r2SCAN+D3(BJ) gives LuScCu2O4 (space group P-3m1) an average electron effective mass of 0.94 m_0. PBE0 predicts that the (As_Si–O_i) defect complex in alpha-quartz SiO2 (space group P3221) has a (+/0) thermodynamic transition level above the valence band edge of 2.66 eV and a (0/-) thermodynamic transition level above the valence band edge of 3.26 eV. r2SCAN meta-GGA gives V5KSe8 (space group Cm) (for T = 300 K) a median group speed of heat-carrying modes in the direction of best heat conduction of 1.7 km/s and a median lifetime of phonons carrying heat along the best-conducting direction of 7.1 ps. r2SCAN meta-GGA predicts that Ga2ZnRhBa (space group P4/mmm) (remark: metallic, and in good metals electrons carry most of the heat) has a bulk-to-shear modulus ratio of 1.84, a longitudinal wave velocity of 4.43 km/s, a shear wave velocity of 2.48 km/s, an average elastic wave velocity vm of 2.76 km/s, a Debye temperature θD of 291 K and a glass limit of κ_lat of 0.65 W/(m K). r2SCAN meta-GGA predicts that ZnAu2NiSc4 (space group R-3m) has an electronic DOS at the Fermi energy of 0.58 per eV per atom. SevenNet-l3i5+D3(BJ) (machine-learned potential) predicts that V2CdO6 (space group Amm2) has a frequency of the lowest Γ-point optical mode (negative values denote imaginary frequencies) of 29.58 cm⁻¹. rVV10 gives SnIn2F4 (space group I4/mmm) a calculated density of 5.208 g cm⁻³, a mean NN distance of 2.492 Å, a unit cell dimension a of 4.115 Å, a lattice constant c of 15.98 Å and an average of the 8 shortest interatomic distances from the Sn site of 2.535 Å. HSE06 hybrid DFT gives AgBi2SbTe4 (space group P2/m) a calculated band gap of 0.00 eV. r2SCAN meta-GGA predicts that Ir5Ti2MgB2 (space group P4/mbm) has a 3d-projected local density of states at the Fermi level per eV per titanium atom of 0.32, a 5d-projected local density of states at the Fermi level per eV per iridium atom of 0.17 and a 2p-projected local density of states at the Fermi level per eV per boron atom of 0.040. r2SCAN meta-GGA predicts that Co6FeTi5 (space group Immm) has a mean Ti Bader volume of 9.7 Å3, a mean Fe Bader volume of 12.5 Å3 and a mean Co Bader volume of 15.8 Å3. r2SCAN+SOC predicts that Na3NpO6H2 (space group Fdd2) (remark: The undoped crystal's own electrons and holes change the coefficient by 10 μV/K or more up to 10¹⁸ per cm³ at 900 K, and the second set's often at heavier doping and lower temperature too. Those values hang on the gap, and on giving electrons and holes the same relaxation time. r2SCAN usually makes a gap too narrow. HSE06 gives these bands a gap of 3.14 eV; The holes are so heavy that they may hop rather than move in bands, which the calculation assumes) has a σa/τ (undoped, 900 K) of 0.00096 ×10¹⁸ per Ω m s, a b-axis electrical conductivity per relaxation time σ/τ of the undoped material at 900 K of 0.0014 ×10¹⁸ per Ω m s and an intrinsic c-axis conductivity per unit relaxation time (σc/τ) at T = 900 K of 0.00046 ×10¹⁸ per Ω m s. r2SCAN meta-GGA predicts that Au4Ag (space group I4/m) has a ratio of absorption cross-section to particle volume for a small sphere suspended in water at wavelengths of 400 to 700 nm of 34 μm²/μm³ and a ratio of absorption cross-section to particle volume for a small sphere suspended in water at wavelengths of 700 to 1350 nm of 0.83 μm²/μm³. r2SCAN+rVV10 with HSE06 band edges predicts that W2B(211) [I4/mcm]/GeTe(100) [Fm-3m] (remark: this method failed a lab check: a barrier's change between two metals on one substrate) has an n-type Schottky barrier height of 0.168 eV and a p-type Schottky barrier height of 0.113 eV. r2SCAN+rVV10 with HSE06 band edges predicts that Ba_Cs in PmPr2Cs3S6 (space group C2/m) (4g site at (0, 0.33, 0), under growth conditions most favorable to the defect) has an E_form at the VBM (q = +1) of -2.03 eV and an E_form at the VBM (q = 0) of 0.93 eV. r2SCAN+rVV10 predicts that a Pt3Sn(111) coating on Al2O3(100) (β-gallia type) (remark: this method failed a lab check: a work of adhesion's change between two substrates) has an interfacial work of separation of 0.56 J/m², a work of adhesion (limited to the metal's work of cohesion) of 0.56 J/m² and a Young–Dupré contact angle of 132 deg. r2SCAN meta-GGA predicts that GaPdY (space group Pnma) has a % change in a per 1% change in cell volume of 0.47, an axial strain εb (%) at a volume strain of 1% of 0.26 and a percentage change in lattice constant c for a volume change of 1% of 0.27.